Simulation summary

At the r²SCAN level, BiTeO₄ (#5) shows a ΔE(VB1–VB2) of 0.08 eV.
At the r²SCAN level, Sr₂Pd₂Cu (#71) shows an elastic stiffness C44 of 19.0 GPa, an elastic stiffness C55 of 17.7 GPa and an elastic stiffness C66 of 39.8 GPa.
According to r2SCAN+U, HfGeMoO₆ (#102) has a me* in the ab plane of 5.1 mₑ and an electron effective mass along c of 20 mₑ.
According to r²SCAN, Ca₂Ag₂Si (#15) has a width of the hyperbolic region of 0.00 eV and an interband ε2 averaged over 800–2500 nm of 33.
According to r2SCAN+rVV10, GdSbBr6 (C2) has an atomic volume of 34 A^3/atom.
According to r²SCAN, SrSeO₄ (#63) has an elastic stiffness C11 of 107 GPa, an elastic stiffness C12 of 22.4 GPa, an elastic stiffness C13 of 10.8 GPa, an elastic stiffness C22 of 121 GPa, an elastic stiffness C23 of 24.0 GPa and an elastic stiffness C33 of 126 GPa.
At the r²SCAN level, Mn₂Ga₅ (#127) shows a bulk elastic modulus of 86 GPa.
At the r²SCAN level, CaAcAsH₂ (#63) shows an EFG tensor eigenvalue Vzz for As of 5.71 ×10²¹ V/m², an arsenic electric field gradient (EFG) asymmetry parameter of 0.64, a size of the As NMR quadrupolar coupling CQ of 42.9 MHz, a highest As NQR frequency of 22.9 MHz, an EFG tensor eigenvalue Vzz for H of -0.077 ×10²¹ V/m² and a hydrogen electric field gradient (EFG) asymmetry parameter of 0.07.
At the r²SCAN level, CaMgSc₄O₈ (#160) shows a calculated smallest direct band-gap energy Eg,dir of 4.38 eV.
According to r2SCAN+rVV10, Ba₃TaP₃O (#62) has an inverse volume compressibility of 45.4 GPa.
At the r2SCAN+U level, Li₃FeIn₂O₆ (#12) shows a formation energy relative to the convex hull of 38 meV/atom and a mass per unit volume of 5.38 g/cc.
At the r2SCAN+D3(BJ)-ATM level, Zr₂TiGa₂ (#127) shows a total magnetic moment per atom of 0.4 μB/atom.
According to r²SCAN, Mg2NiAu4 (I4/mmm) has an interband imaginary permittivity ε″ at 0.5 eV of 62, an interband imaginary permittivity ε″ at 0.75 eV of 86, an interband imaginary permittivity ε″ at 1 eV of 62, an interband imaginary permittivity ε″ at 1.25 eV of 37, an interband imaginary permittivity ε″ at 1.5 eV of 30 and an interband imaginary permittivity ε″ at 2 eV of 26.
At the r²SCAN level, Nb₃Te₂ (#11) shows an electronic density of states N(EF) with SO coupling of 0.55 per eV per atom.
At the r2SCAN+rVV10 level, K2SnS4 (C2/m) shows a formation energy from the elements of -0.9 eV/atom.
At the HSE level, Al substituting for Ge (site 1 of 8) in TaNb2MoGe8 (Pm) (1 in 16) shows a substitution energy of 0.7 eV.